Calculated properties

crystal & symmetry & case & method & remark & result \\
\hline
C6H7NS & P-1 & - & r²SCAN+rVV10 shifted to the HSE06 gap & - & onset of direct absorption at 1 per μm 3.33 eV; calculated onset above band gap 0.08 eV; onset of direct absorption at 10 per μm 3.43 eV; direct absorption at 589 nm 0.00 per μm; efficiency of an ideal solar cell 0.5 μm thick by direct absorption 2.1 % \\
NbFeO₄ & Pnc2 & in the unit cell of ScNbO₄ & Hartree-Fock & - & lowest optical phonon at the zone centre (negative if imaginary) 126.5 cm⁻¹ \\
MnNa₂P₂O₇ & P1̄ & - & r²SCAN+U & - & energy of formation -2.5 eV/atom \\
V₂ZrScP₂ & I4mm & - & r²SCAN+SOC & - & energy of formation -1.2 eV/atom \\
Sm₂SiO₄Te & Pbcm & - & r2SCAN & - & mean electron mass 0.85 m_e \\
Sn₅BF₁₃ & P2₁/c & Ge dopant on a B site, at the allowed chemical potentials that minimize its formation energy & r²SCAN+rVV10 with HSE06 band edges & - & formation energy with Fermi level in mid gap 0.65 eV \\
Ba4CuAu3 & P-6m2 & - & r²SCAN+SOC & - & calculated band gap 0.0 eV \\
BeZnTe₂ & Pmn2₁ & Zn-on-Te antisite defect, Wyckoff position 2a (0, 0.1, 0.38) & r²SCAN+rVV10 with HSE06 band edges & - & transition level above valence band (-1/-2) 1.88 eV; transition level below conduction band (-1/-2) 0.69 eV \\
SnZrS₂ & R3̄m & - & r2SCAN & - & interband ε2 (0.5 eV) 15; interband ε2 (0.75 eV) 17; interband ε2 (1 eV) 15; interband ε2 (1.25 eV) 10; interband ε2 (1.5 eV) 11; interband ε2 (2 eV) 6.1 \\
RuFe₄Mo & F4̄3m & - & r2SCAN & - & bulk modulus 196 GPa \\
amorphous Ta₂₀.₄Al₈.₅Hf₂.₅O₆₈.₇ & - & - & r²SCAN+rVV10 & a learned potential made the glass & harmonic heat capacity (100 K) 0.133 J/(g K); harmonic heat capacity (150 K) 0.200 J/(g K); harmonic heat capacity (200 K) 0.253 J/(g K); harmonic heat capacity (250 K) 0.295 J/(g K); harmonic heat capacity (300 K) 0.327 J/(g K); harmonic heat capacity (400 K) 0.370 J/(g K) \\
Bi4O4ICl3 & P4mm & - & r²SCAN+rVV10 shifted to the HSE06 gap & - & refractive index at long wavelengths 2.44; electronic permittivity 5.94; refractive index at 589 nm 2.56; birefringence at long wavelengths 0.173; birefringence at 589 nm 0.200; onset of direct absorption at 1 per μm 3.34 eV \\
Pb5Zr2Ti3O15 & Pmm2 & - & r²SCANh & - & energy of formation -2.6 eV/atom \\
Al₅PdNiCa & Imm2 & - & r2SCAN & - & calculated band gap 0.0 eV \\
Ga₂Ge₂O₇ & P2₁/c & electron carriers & HSE06 + SOC & - & Seebeck coefficient at 300 K (doping 1e+18 per cm³) -348 μV/K; Seebeck coefficient at 300 K (doping 1e+19 per cm³) -164 μV/K; Seebeck coefficient at 300 K (doping 1e+20 per cm³) -46 μV/K \\
Cs2CaTa6Cl18 & R-3 & - & r2SCAN & - & highest polar longitudinal frequency 327 cm-1 \\
IrV₃Nb₂ & P6₃/mmc & - & r2SCAN & - & unscreened plasma energy of free electrons 2.99 eV; least unscreened plasma energy over polarisations 2.44 eV; lowest plasmon 9.93 eV; sunlight absorbed by an opaque piece 38 %; daylight through a 10 nm film 12 %; width of hyperbolic range 0.00 eV \\
(001) BiSrSe₂F surface & P4/nmm & outermost layer Se, subsurface Bi, from the bulk band edges & HSE06 & - & surface ionization energy 5.7 eV \\
GeF₂ & P2₁2₁2₁ & holes & r²SCAN + SOC & - & highest power factor over relaxation time (300 K) 6.6 ×10¹⁰ W/(m K² s); highest power factor over relaxation time (600 K) 17 ×10¹⁰ W/(m K² s); highest power factor over relaxation time (900 K) 26 ×10¹⁰ W/(m K² s) \\
SnNbP₃O₁₂ & R3c & - & r2SCAN & - & density 3.38 g/cm³ \\
Nb4Ir4Ga2BiSb & I-4 & +4.5% shear strain between [110] and [001] & PBEsol & - & calculated smallest direct gap 0.341 eV \\
Ca₄TbO₁₀B₃ & Cm & evaluated at temperature T = 300 K & r2SCAN & - & lattice thermal conductivity 1.5 W/(m K); lattice thermal conductivity in 100 nm grains 1.4 W/(m K); lattice thermal diffusivity 0.65 mm²/s; isochoric heat capacity 2.30 MJ/(m³ K) \\
amorphous Ge34As10Se30Te26 & - & - & r²SCAN+rVV10 & a learned potential made the glass; this method failed its lab check; its conductivities tend to be low & Allen-Feldman thermal conductivity (100 K) 0.134 W/(m K); Allen-Feldman thermal conductivity (150 K) 0.141 W/(m K); Allen-Feldman thermal conductivity (200 K) 0.144 W/(m K); Allen-Feldman thermal conductivity (250 K) 0.146 W/(m K); Allen-Feldman thermal conductivity (400 K) 0.148 W/(m K); Allen-Feldman thermal conductivity (500 K) 0.148 W/(m K) \\
SrAu & Cmcm & - & r2SCAN & - & elastic constant (C44) 23.2 GPa; elastic constant (C55) 22.3 GPa; elastic constant (C66) 18.4 GPa \\
Ag2HgGeTe3Se & Cm & - & HSE06 & - & calculated band gap 0.3 eV \\
SnSrLi₂O₄ & I4̄2m & - & r2SCAN & - & volume 13 Å³/atom \\
Ni₃CoFe₂ & Cmmm & - & r2SCAN & - & bulk modulus 202 GPa \\
SrGeS₂ & C2/m & - & r²SCAN+rVV10 shifted to the HSE06 gap & - & efficiency of an ideal solar cell 0.5 μm thick by direct absorption 27.5 % \\
Ga₃MgLa & Cmcm & - & r2SCAN & - & interband ε2 (0.5 eV) 32; interband ε2 (0.75 eV) 20; interband ε2 (1 eV) 24; interband ε2 (1.25 eV) 21; interband ε2 (1.5 eV) 23; interband ε2 (2 eV) 18 \\
VTiF₆ & R3̄ & evaluated at temperature T = 300 K & r²SCAN+U & - & lattice thermal conductivity within one 100 nm grain (a) 5.0 W/(m K); lattice thermal conductivity within one 100 nm grain (b) 5.0 W/(m K); lattice thermal conductivity within one 100 nm grain (c) 6.5 W/(m K) \\
yttrium hexaboride (110)/gadolinium aluminate (100) interface & - & - & r²SCAN+rVV10 & this method failed a lab check: work of separation & work of separation 1.65 J/m² \\
IrTh₆Cl₁₅ & Im3̄m & - & HSE06 & - & calculated least direct gap 1.74 eV; calculated band gap with spin-orbit coupling 1.76 eV; calculated least direct gap with spin-orbit coupling 1.76 eV \\